DFT results

Cu2Si2AsP3 (C2, no. 5), at 300 K
functional: r²SCAN
remark: metallic, and in good metals electrons carry most of the heat; the lattice part leaves out scattering by electrons, so may be too high
lattice thermal conductivity: 11 W/(m K)
isotopically pure lattice thermal conductivity: 11 W/(m K)
lattice thermal conductivity in 100 nm grains: 5.3 W/(m K)
lattice thermal diffusivity: 5.5 mm²/s
isochoric heat capacity: 1.96 MJ/(m³ K)
heat capacity weighted anharmonic linewidth percent of frequency: 0.99

barium zinc oxide (BaZnO2) (Pnma, no. 62), at 300 K
functional: r²SCAN
lattice thermal conductivity: 3.9 W/(m K)
isotopically pure lattice thermal conductivity: 3.9 W/(m K)
lattice thermal conductivity in 100 nm grains: 2.9 W/(m K)
lattice thermal diffusivity: 1.8 mm²/s
isochoric heat capacity: 2.21 MJ/(m³ K)
heat capacity weighted anharmonic linewidth percent of frequency: 3.8

Sr2LaNbN4 (Pmn21), at 300 K
functional: r²SCAN
lattice thermal conductivity: 7.0 W/(m K)
isotopically pure lattice thermal conductivity: 7.0 W/(m K)
lattice thermal conductivity in 100 nm grains: 4.3 W/(m K)
lattice thermal diffusivity: 4.0 mm²/s
isochoric heat capacity: 1.73 MJ/(m³ K)
heat capacity weighted anharmonic linewidth percent of frequency: 1.9

Gd2Ge2O7 (P4_12_12, no. 92), at 300 K
functional: r²SCAN
lattice thermal conductivity (a): 3.2 W/(m K)
lattice thermal conductivity (b): 3.2 W/(m K)
lattice thermal conductivity (c): 3.6 W/(m K)